Calculated properties

Task: estimate the r2SCAN meta-GGA result for tetragonal Cu4NiS4 [I-42m, no. 121].
Answer: net moment 0.00 μB/formula unit

Q: What does r2SCAN meta-GGA give for tetragonal Co2SnU2 [P4/mbm, no. 127]?
A: The net moment is 2.98 μB/formula unit.

Q: What does r2SCAN meta-GGA give for Mg5Ga2Se8 [P2]?
A: The net moment is 0.00 μB/formula unit.

Task: estimate the r2SCAN meta-GGA result for monoclinic Co2Fe13 [C2/m, no. 12].
Answer: net moment 37.90 μB/formula unit

Q: What does DFT-LDA give for trigonal Ga3Mn2 [P-3m1, no. 164]?
A: The net moment is 2.74 μB/formula unit.

Task: estimate the r2SCAN meta-GGA result for tetragonal O6Ta2Zr [P42/mnm, no. 136].
Answer: net moment 0.00 μB/formula unit

Task: estimate the r2SCAN meta-GGA result for hexagonal NdO4P (remark: 4f moments left out).
Answer: net moment 0.00 μB/formula unit

Task: estimate the r2SCAN meta-GGA result for orthorhombic LiO6YZr2 [Pmc21, no. 26].
Answer: net moment 0.00 μB/formula unit

Q: What does r2SCAN meta-GGA give for KZn2ScTe4 [P-3m1]?
A: The net moment is 0.00 μB/formula unit.

Task: estimate the DFT-LDA result for trigonal Al3Co2Pt [P3m1, no. 156] (remark: another spin order may be lower).
Answer: net moment 3.06 μB/formula unit

Task: estimate the r2SCAN meta-GGA result for KTa2S4 [Pmmn].
Answer: net moment 0.00 μB/formula unit

Task: estimate the r2SCAN meta-GGA result for tetragonal Fe2O7Sr3 [I4/mmm, no. 139] (remark: the magnetic order is undecided).
Answer: net moment 0.00 μB/formula unit

Task: estimate the r2SCAN+U+rVV10 result for orthorhombic ScTe2 [Immm, no. 71].
Answer: net moment 0.00 μB/formula unit

Q: What does r2SCAN+U give for triclinic Br10Ce6Ru [P-1, no. 2]?
A: The net moment is 0.00 μB/formula unit.

Task: estimate the r2SCAN+rVV10 result for rhombohedral ISbTe [R3m, no. 160].
Answer: net moment 0.00 μB/formula unit

Q: What does r2SCAN meta-GGA give for Ni3Pd4 [C2/m]?
A: The net moment is 3.92 μB/formula unit.

Task: estimate the r2SCAN+rVV10 result for rhombohedral AgCo3In2Sn2 [R3m, no. 160] (remark: another spin order may be lower).
Answer: net moment 3.24 μB/formula unit

Task: estimate the r2SCAN meta-GGA result for tetragonal Cd3MgSr [I-4m2, no. 119].
Answer: net moment 0.00 μB/formula unit

Q: What does r2SCAN meta-GGA give for orthorhombic BHf2N [Cmcm, no. 63]?
A: The net moment is 0.00 μB/formula unit.

Task: estimate the r2SCAN+rVV10 result for orthorhombic Ni3S8Ta2 [Pbam, no. 55].
Answer: net moment 0.00 μB/formula unit

Task: estimate the HSE06 hybrid DFT result for tetragonal Ca2La4Mn2NO [I4/mmm, no. 139] (remark: another spin order may be lower).
Answer: net moment 9.53 μB/formula unit

Task: estimate the DFT (PBE) result for RbGd2CuSe4 [Cmcm].
Answer: net moment 0.00 μB/formula unit

Task: estimate the DFT (PBEsol) result for SnPbCr2O8 [Immm] (remark: another spin order may be lower).
Answer: net moment 4.00 μB/formula unit

Q: What does DFT (PBEsol) give for Heusler InMnNi2?
A: The net moment is 4.30 μB/formula unit.

Q: What does r2SCAN meta-GGA give for CsAlSe2 [C2/c]?
A: The net moment is 0.00 μB/formula unit.

Q: What does r2SCAN meta-GGA give for rhombohedral NaSbSe2 [R-3m, no. 166]?
A: The net moment is 0.00 μB/formula unit.

Task: estimate the r2SCAN meta-GGA result for orthorhombic Ag2Al6Co2CuNi [Pmm2, no. 25] (remark: another spin order may be lower).
Answer: net moment 1.59 μB/formula unit

Task: estimate the r2SCAN+U+rVV10 result for tetragonal CdCl6CrCs2 [I4/mmm, no. 139].
Answer: net moment 4.0 μB/formula unit

Task: estimate the DFT (PBEsol) result for UCu2Si2 [P4/nmm] (remark: another spin order may be lower).
Answer: net moment 2.19 μB/formula unit

Q: What does r2SCAN+U give for monoclinic As2CrO8Pa [Cm, no. 8]?
A: The net moment is 3.04 μB/formula unit.

Task: estimate the DFT (PBEsol) result for rhombohedral As2Cu2Li2Sr [R-3m, no. 166].
Answer: net moment 0.00 μB/formula unit

Task: estimate the r2SCAN+rVV10 result for monoclinic Br5ClCsRb [P21, no. 4].
Answer: net moment 0.00 μB/formula unit